[PBEsol] Ra₂YAsO₆ (space group Fm3̄m): unit cell volume (Z = 4) = 563.2 Å³, volume per atom = 14.08 Å³
[r2SCAN+rVV10] MgMnCl₄ (space group P2/m): unit cell volume = 133.9 Å³, number of formula units Z = 1, volume per atom = 22.32 Å³
[r2SCAN] Ti₃C₂S (space group P6₃/mmc): conventional cell volume (Z = 2) = 140.2 Å³, volume per atom = 11.68 Å³
[HSE06] Y₃Zn₂CdIn₆ (space group C2/m): unit-cell volume = 554.4 Å³, number of atoms in the cell = 24
[MACE-MPA-0+D3(BJ) (machine-learned potential)] Ga₃Sc₂AlPN₅ (space group P3): unit-cell volume (12 atoms) = 157.2 Å³, volume per atom = 13.10 Å³
[SCAN] GeTiO3 (space group P4mm): cell volume (5 atoms) = 62.38 Å³
[PBEsol] LaScNiS₃ (space group P2₁/m): cell volume (12 atoms) = 228.0 Å³, volume per atom = 19.00 Å³
[r2SCAN] GeSi₄ (space group I4₁/amd): volume of the conventional unit cell = 411.5 Å³, number of formula units Z = 4
[r2SCAN+U+rVV10] Mn₂As₃O₆Cl (space group P2/c): unit cell volume = 751.7 Å³, number of formula units Z = 4, volume per atom = 15.66 Å³
[PET-OMAD-S (machine-learned potential)] MgLu3O (space group Pm-3m): unit-cell volume (Z = 1) = 100.2 Å³
[r2SCAN] Fe₃VO₆ (space group Pna2₁): cell volume (40 atoms) = 419.6 Å³, volume per atom = 10.49 Å³
[r2SCAN+SOC] Ba₄In₃Ga₃Si₂ (space group Imm2): unit cell volume = 737.4 Å³, number of atoms in the cell = 24, volume per atom = 30.72 Å³
[r2SCAN+rVV10] K₂CdCl₄ (space group Pbam): unit-cell volume (14 atoms) = 386.1 Å³, volume per atom = 27.58 Å³
[r2SCAN+rVV10] Na₄Si₅O₁₂ (space group Ima2): cell volume (84 atoms) = 1121 Å³, volume per atom = 13.35 Å³
[PBE+D3(BJ)] 3R-TaSe₂: volume of the unit cell (hexagonal axes) = 191.1 Å³, number of formula units Z = 3
[r2SCAN] TiTaRu₂ (space group P4/mmm): volume of the unit cell (Z = 1) = 60.12 Å³, volume per atom = 15.03 Å³